[r2SCAN + spin-orbit coupling] Ca2MgO3 [P-3m1], positive charge carriers (holes): max. power factor/τ (Seebeck magnitude ≥ 100 μV/K, T = 300 K) = 12 ×10¹⁰ W/(m K² s)
[r2SCAN with HSE06 band edges] ordered Mg0.75Zn0.25S [P-43m], Al substituting for Zn: charge-state transition level (0/1+) referenced to the VBM = 4.02 eV, charge-state transition level (0/1+) under the CBM = 0.08 eV, charge-state transition level (1-/0) referenced to the VBM = 4.10 eV, charge-state transition level (1-/0) under the CBM = 0.00 eV
[HSE06] C4H6NiO6 [P2_1/c]: theoretical Eg (direct) = 5.84 eV
[r²SCAN] Sr2YCu2AlO7 [Ima2], T = 600 K: single-grain lattice thermal conductivity κl (a axis, 100 nm grain) = 1.1 W m⁻¹ K⁻¹, single-grain lattice thermal conductivity κl (b axis, 100 nm grain) = 1.8 W m⁻¹ K⁻¹, intragrain lattice thermal conductivity along c for a grain size of 100 nm = 2.3 W m⁻¹ K⁻¹
[r2SCAN + spin-orbit coupling] AgZn2AlS4 [I-42m], positive charge carriers (holes): peak relaxation-time-normalized power factor at 300 K = 27 ×10¹⁰ W/(m K² s), peak relaxation-time-normalized power factor at 600 K = 41 ×10¹⁰ W/(m K² s), peak relaxation-time-normalized power factor at 900 K = 48 ×10¹⁰ W/(m K² s)
[r²SCAN] MgRhIr2B [P4/mmm]: volume per atom = 13.6 Å³ per atom
[PET-OMat-S (machine-learned potential)] Mo3Ag (010) [Cmmm], 8.7 Å thick layer: γ_surf = 1.97 J/m^2
[BEEF-vdW] Ba5LaO6 [C2/m], neutral He interstitial, 36-atom cell, from the pure elements (remark: doubtful: it includes the strain energy of another functional's geometry): E_form = 1.19 eV
[PBEsol] ordered Mg0.5Zn0.5NaF3 [Fm-3m] (remark: without LO-TO splitting): highest-frequency Γ mode without LO–TO splitting = 561 1/cm
[HSE06] SbAsO4 (011) [P2_1/m], outermost layer Sb, subsurface O and 2 O, from the bulk band edges: valence band maximum below the vacuum level = 6.05 eV
[r2SCAN+rVV10 with HSE06 band edges] TlBiS2 [R-3m], Bi on Tl's site: charge-state transition level (1+/2+) referenced to the VBM = 0.83 eV, charge-state transition level (1+/2+) under the CBM = 0.00 eV, charge-state transition level (0/1+) referenced to the VBM = 0.83 eV, charge-state transition level (0/1+) under the CBM = 0.00 eV
[r²SCAN] cubic pyrochlore silver metaantimonate: elastic modulus c11 = 233 GPa, elastic modulus c12 = 107 GPa, elastic modulus c44 = 83.1 GPa